Simulation summary

| crystal | space group | theory | hole effective mass (harmonic mean over directions) [m₀] |
|---|---|---|---|
| CaBi<sub>2</sub>O<sub>4</sub> | #166 | vdW-DF3-opt2 | 1.603 |